DFT results

Compound	Symmetry	Case	Theory	Remark	Result
tetragonal potassium sulphide (K$_{2}$S)	P4$_{2}$/mnm, No. 136	-	DFT (r2SCAN)	-	theoretical smallest valence-to-conduction band gap at the same k-point 1.854 eV
monoclinic CrN$_{6}$H$_{18}$I$_{7}$	C2/m, No. 12	-	r2SCAN+U+rVV10	-	N–H nearest-neighbor distance 1.02 Å; Cr–N nearest-neighbor distance 2.07 Å; H–I nearest-neighbor distance 2.55 Å; d$_{NN}$(I–I) 2.84 Å
tetragonal AgMg$_{2}$GaS$_{4}$	I$\bar{4}$2m, No. 121	silver monovacancy (V$_\text{Ag}$), under the most favorable growth conditions for the defect	r2SCAN with HSE06 band edges	further charges may be stable	formation energy for E$_{F}$ in the middle of the band gap 0.37 eV
HfTi2NiPd3As4	Pm	-	DFT (r2SCAN)	-	average net Bader charge per Hf atom 1.79 e; average net Bader charge per Ti atom 1.45 e; average net Bader charge per Ni atom -0.13 e; average net Bader charge per Pd atom -0.46 e; average net Bader charge per As atom -0.79 e
Cs2UBr5F	Cm	-	r2SCAN+U	-	average net Bader charge per Cs atom 0.88 e; average net Bader charge per U atom 2.36 e; average net Bader charge per Br atom -0.68 e; average net Bader charge per F atom -0.71 e
monoclinic C$_{11}$H$_{13}$BrO$_{2}$Se	Cc, No. 9	-	r2SCAN+rVV10	-	E_above_hull 211 meV/atom; cohesive energy per atom 4.61 eV per atom; crystal density 1.96 g/cm³
trigonal SrWON$_{2}$	P3$_{1}$, No. 144	-	hybrid DFT (HSE06)	-	theoretical lowest direct bandgap 2.07 eV
Mg3Mo2O9	Pnma	no spin	DFT (r2SCAN)	-	formation enthalpy -2.54 eV per atom
orthorhombic silver(I) selenide (Ag$_{2}$Se)	P2$_{1}$2$_{1}$2$_{1}$, No. 19	electron carriers	HSE06 with spin–orbit coupling	-	S at carrier concentration 1e+18 cm⁻³ and T = 900 K -43 uV/K; S at carrier concentration 1e+19 cm⁻³ and T = 900 K -52 uV/K; S at carrier concentration 1e+20 cm⁻³ and T = 900 K -58 uV/K
orthorhombic Sr$_{5}$Ga$_{2}$F$_{16}$	Ccce, No. 68	-	DFT (r2SCAN)	-	formation enthalpy -3.79 eV per atom
cubic YSc$_{3}$O$_{6}$	Ia$\bar{3}$, No. 206	zirconium dopant on a scandium site (Zr$_\text{Sc}$)	r2SCAN with HSE06 band edges	further charges may be stable	(-/+) charge transition level above the VBM 4.98 eV; (-/+) charge transition level below the CBM 0.43 eV
orthorhombic Th$_{5}$GeSe$_{4}$	Immm, No. 71	-	r2SCAN+rVV10	-	N(E$_{F}$) with SOC 0.63 per eV per atom
monoclinic Sr$_{2}$ScF$_{7}$	P2$_{1}$/c, No. 14	-	DFT (r2SCAN)	-	one-dimensional rms displacement of Sr atoms at 0 K 0.040 Å; one-dimensional rms displacement of Sc atoms at 0 K 0.041 Å; one-dimensional rms displacement of F atoms at 0 K 0.063 Å
rhombohedral Sr$_{6}$CdHf(BO$_{3}$)$_{6}$	R$\bar{3}$, No. 148	-	DFT (r2SCAN)	-	electron DOS effective mass 0.64 m_e; conduction band effective density of states N$_{c}$ at 300 K 1.3e+19 cm⁻³; energy separation between the two lowest conduction bands 0.56 eV; m$_{h}$* 6.4 m_e; hole DOS mass m$_{dh}$ 9.0 m_e; effective DOS N$_{v}$ (T = 300 K) 6.8e+20 cm⁻³
monoclinic Cu$_{2}$CdIn$_{2}$Se$_{5}$ (20$\bar{1}$) surface	Cm, No. 8	-	DFT (r2SCAN)	-	surface energy γ 0.47 J/m2
rhombohedral Rb$_{2}$K$_{2}$ZnSb$_{2}$	R$\bar{3}$m, No. 166	-	r2SCAN with spin–orbit coupling	-	VB spin splitting 0.00 meV; valence-band spin-splitting coefficient α 0.00 eV Å; spin splitting of the conduction band 0.00 meV; spin-splitting strength α in the conduction band 0.00 eV Å